First-principles data

| Crystal | Symmetry | Theory | Result |
|---|---|---|---|
| ScMn2Sn2 | I4/mmm, no. 139 | r2SCAN meta-GGA | conventional cell volume 213.1 Å³; number of formula units Z 2; volume per atom 21.31 Å³ |
| InGa3AlP3As2 | C222, no. 21 | r2SCAN meta-GGA | volume of the conventional unit cell (40 atoms) 891.1 Å³; volume per atom 22.28 Å³ |
| Rb2Co3S4 | Ibam | r2SCAN meta-GGA | unit cell volume (Z = 4) 820.4 Å³ |
| TiV3C3 | R3m, no. 160 | r2SCAN meta-GGA | unit cell volume (hexagonal axes) 214.9 Å³; number of formula units Z 3 |
| YScGaN3 | P3m1, no. 156 | PET-MAD-S 1.6 (machine-learned potential) | volume of the unit cell (Z = 1) 70.29 Å³; volume per atom 11.72 Å³ |
| HfNbCN | P4/mmm, no. 123 | PET-OMat-S (machine-learned potential) | cell volume V 46.75 Å³; number of atoms in the cell 4 |
| HfRh4In3 | I4/mmm, no. 139 | r²SCAN+rVV10 | cell volume 261.9 Å³; number of formula units Z 2 |
| Sc2NiBi | Amm2, no. 38 | r²SCAN-L | volume of the unit cell 169.5 Å³; number of formula units Z 2; volume per atom 21.19 Å³ |